First-principles data

CuPuZrS4 (Imma)
functional: HSE06
calculated E_gap: 0.3 eV

GaSiTe (P-3m1)
functional: HSE06
calculated E_gap: 1.7 eV

KOs2O6 (Fd-3m)
functional: r²SCAN
number of electrons in occupied 3p states per K atom: 6.0
occupied K 3p band centre relative to EF: -13.70 eV
number of electrons in occupied 5d states per Os atom: 5.2
occupied Os 5d band centre relative to EF: -5.02 eV
number of electrons in occupied 2p states per O atom: 4.8
occupied O 2p band centre relative to EF: -4.52 eV

Sc4ZrNi5 (P4/mmm)
functional: r²SCAN
ε2^inter(3 eV): 12
ε2^inter(5 eV): 11

Al3Ca/silica stack
functional: r²SCAN
remark: a learned potential made the glass
WF_eff: 3.26 eV
vacuum WF of the gate electrode with the dielectric removed: 2.73 eV
rigid work of separation: 1.47 J/m²

NiRhCuAl (F-43m)
functional: r²SCAN
average volume of nickel atoms by Bader partitioning: 13.3 Å^3
average volume of rhodium atoms by Bader partitioning: 19.1 Å^3
average volume of copper atoms by Bader partitioning: 10.7 Å^3
average volume of aluminum atoms by Bader partitioning: 5.6 Å^3

BaAuIn2 (Cmcm)
functional: r²SCAN
ħω_p (intraband, unscreened): 3.94 eV
minimum principal-axis bare plasma energy ħω_p,min: 3.33 eV
lowest plasmon excitation energy: 9.71 eV
solar absorptance of an opaque sample: 42 %
fraction of daylight transmitted by a 10-nm-thick film: 24 %
hyperbolic bandwidth: 0.00 eV

CaB2C6 (Fmm2)
functional: r²SCAN
energy above the ground-state hull: 42 meV per atom
cohesion energy: 6.89 eV per atom
density: 2.17 g/cm³

InGaAl10Sb2As10 (Fmm2)
functional: GGA-PBEsol
E_form: -0.3 eV per atom

trigonal lanthanum oxide (01-11)/YCuO2 (10-10) stack
functional: r²SCAN+rVV10
work of separation: 1.09 J/m²
shortest distance across the interface: 2.21 angstrom
dipole-induced potential shift at the interface: -0.60 eV

Sn2Si7C (R3m), -0.75% biaxial strain in the (0001) plane
functional: r²SCAN
lowest zone-centre optic mode frequency (negative when imaginary): 52.38 1/cm

KSn2P2 (R-3m)
functional: r²SCAN+rVV10
average volume of potassium atoms by Bader partitioning: 21.3 Å^3
average volume of tin atoms by Bader partitioning: 23.7 Å^3
average volume of phosphorus atoms by Bader partitioning: 30.6 Å^3

Mg3Pd4 (R-3)
functional: r²SCAN
number of electrons in occupied 4d states per Pd atom: 9.6
occupied Pd 4d band centre relative to EF: -3.10 eV

CuHg2GaS4 (Aem2)
functional: GGA-PBEsol
calculated E_gap: 0.0 eV

Gd2Cu2In (P4/mbm)
functional: GGA-PBEsol
magnetic moment per atom: 2.9 μB per atom

Y3AmS6 (P21/m)
functional: HSE06
calculated min. direct gap: 1.23 eV

amorphous Hf52Zr31Si17 oxide
functional: r²SCAN+rVV10
remark: a learned potential made the glass
density: 6.95 g/cm³

MgCd5As4 (I41/a)
functional: HSE06
calculated E_gap: 0.4 eV

magnesium ferrite (Imma)
functional: r²SCAN+U
energy above the ground-state hull: 0.0 meV per atom
density: 4.52 g/cm³
observed: MgFe2O4 (spinel, Fd-3m): density = 4.52 g/cm³ (given as specific gravity)

GaSbS3 (Pnma)
functional: optB86b-vdW
magnetic moment per atom: 0.0 μB per atom

ordered Cs1.5Rb0.5RhO3 (C2/m)
functional: r²SCAN+rVV10
electron m* (∥ b): 14 m_0

TlBH4 (F-43m)
functional: r²SCAN shifted to the HSE06 gap
n(0): 1.89
high-frequency dielectric constant ε∞: 3.56
index of refraction n for 589 nm light: 1.94
Abbe value: 24
direct optical absorption onset E_onset at 1 μm⁻¹: 4.89 eV
calculated blueshift of the absorption onset from the bandgap: 0.01 eV

MnNiZn6 (P4/mmm)
functional: r²SCAN
stiffness coefficient c11: 193 GPa
stiffness coefficient c12: 46.3 GPa
stiffness coefficient c13: 95.7 GPa
stiffness coefficient c33: 154 GPa
stiffness coefficient c44: 76.1 GPa
stiffness coefficient c66: 32.4 GPa

MgZnSnO4 (Imma)
functional: r²SCAN
hydrostatic pressure coefficient of the energy gap: 32.9 meV/GPa
calculated change in band gap per unit volumetric strain: -5.07 eV
calculated dE_g^dir/d ln V: -4.94 eV
B: 154 GPa